Task: estimate the r2SCAN meta-GGA result for Sc8Sb3PTe4 (space group R-3m).
Answer: energy above hull 50 meV/atom, cohesive energy 4.58 eV/atom, states at Fermi level 0.58 per eV per atom, unenhanced Sommerfeld coefficient 21.8 mJ/(mol K²), density 5.32 g/cm³ and formation energy with spin-orbit coupling -1.302 eV/atom

Q: What does r2SCAN meta-GGA give for the scandium antimonide Sc₅Sb (space group Cmmm)?
A: The energy above hull is 94 meV/atom, the cohesive energy is 4.14 eV/atom, the states at Fermi level is 0.94 per eV per atom, the unenhanced Sommerfeld coefficient is 13.26 mJ/(mol K²), the density is 4.08 g/cm³ and the formation energy with spin-orbit coupling is -0.355 eV/atom.

Q: What does r2SCAN meta-GGA give for intermetallic Ir₂MnAl (space group P4/mmm)?
A: The energy above hull is 21 meV/atom, the cohesive energy is 6.01 eV/atom, the states at Fermi level is 0.33 per eV per atom, the unenhanced Sommerfeld coefficient is 3.16 mJ/(mol K²), the density is 14.19 g/cm³ and the formation energy with spin-orbit coupling is -0.724 eV/atom.

Q: What does r2SCAN meta-GGA give for Nb3FeN (space group Cmcm)?
A: The energy above hull is 78 meV/atom, the cohesive energy is 6.32 eV/atom, the states at Fermi level is 0.67 per eV per atom, the unenhanced Sommerfeld coefficient is 7.90 mJ/(mol K²) and the density is 8.26 g/cm³.

Q: What does r2SCAN meta-GGA give for the strontium magnesium tin silicide SrMg₂SnSi (space group I4mm)?
A: The energy above hull is 38 meV/atom, the cohesive energy is 3.05 eV/atom, the states at Fermi level is 0.24 per eV per atom, the unenhanced Sommerfeld coefficient is 2.80 mJ/(mol K²), the density is 3.72 g/cm³ and the formation energy with spin-orbit coupling is -0.424 eV/atom.

Q: What does r2SCAN meta-GGA give for intermetallic Sr₂RuPtIn₄ (space group Amm2)?
A: The energy above hull is 98 meV/atom, the cohesive energy is 3.68 eV/atom, the states at Fermi level is 0.56 per eV per atom, the unenhanced Sommerfeld coefficient is 10.56 mJ/(mol K²), the density is 7.86 g/cm³ and the formation energy with spin-orbit coupling is -0.529 eV/atom.

Q: What does r²SCAN+U+rVV10 give for the potassium silver nickel chloride KAg₂NiCl₈ (space group P-1)?
A: The energy above hull is 92 meV/atom, the states at Fermi level is 0.31 per eV per atom, the unenhanced Sommerfeld coefficient is 8.6 mJ/(mol K²) and the density is 3.26 g/cm³.

Task: estimate the r2SCAN meta-GGA result for the strontium palladium copper arsenide Sr₂Pd₄CuAs₃ (space group P-4m2).
Answer: energy above hull 46 meV/atom, cohesive energy 4.00 eV/atom, states at Fermi level 0.48 per eV per atom, unenhanced Sommerfeld coefficient 11.2 mJ/(mol K²) and density 7.61 g/cm³

Q: What does r²SCAN+rVV10 give for La6BiSb3As2 (space group C2/m)?
A: The energy above hull is 23 meV/atom, the cohesive energy is 5.10 eV/atom, the states at Fermi level is 0.07 per eV per atom, the unenhanced Sommerfeld coefficient is 1.9 mJ/(mol K²), the density is 6.49 g/cm³ and the formation energy with spin-orbit coupling is -1.569 eV/atom.

Q: What does r2SCAN meta-GGA give for Sr2Rh2Sn (space group Fdd2)?
A: The energy above hull is 39 meV/atom, the cohesive energy is 4.08 eV/atom, the states at Fermi level is 0.62 per eV per atom, the unenhanced Sommerfeld coefficient is 7.35 mJ/(mol K²), the density is 6.63 g/cm³ and the formation energy with spin-orbit coupling is -0.533 eV/atom.

Task: estimate the r2SCAN meta-GGA result for intermetallic Mg₃Rh₂IrIn₃ (space group P-62m).
Answer: energy above hull 75 meV/atom, cohesive energy 3.77 eV/atom, states at Fermi level 0.44 per eV per atom, unenhanced Sommerfeld coefficient 9.36 mJ/(mol K²), density 8.62 g/cm³ and formation energy with spin-orbit coupling -0.401 eV/atom

Q: What does r2SCAN meta-GGA give for the uranium scandium niobium carbide USc₂NbC₄ (space group P2/m)?
A: The energy above hull is 7 meV/atom, the cohesive energy is 6.92 eV/atom, the states at Fermi level is 0.46 per eV per atom, the unenhanced Sommerfeld coefficient is 8.72 mJ/(mol K²), the density is 7.52 g/cm³ and the formation energy with spin-orbit coupling is -0.654 eV/atom.